First-principles data

[G₀W₀@r2SCAN, with spin-orbit coupling where it matters, at 300 K] CdSiAsP (space group Cc, #9), start: r²SCAN, carriers: holes: valence-band density of states mass from G₀W₀ = 0.37 mₑ
[G₀W₀@r2SCAN, with spin-orbit coupling where it matters, at 300 K] SrIn₂AsP (space group P3̄m1, #164): valence-band density of states mass from G₀W₀ = 0.26 mₑ
[G₀W₀@r2SCAN, with spin-orbit coupling where it matters, at 300 K] TaRuP (space group F-43m): valence-band density of states mass from G₀W₀ = 1.89 mₑ
[G₀W₀@r2SCAN, with spin-orbit coupling where it matters, at 300 K] Ca₄BiI₅ (space group C2/m, #12): valence-band density of states mass from G₀W₀ = 1.22 mₑ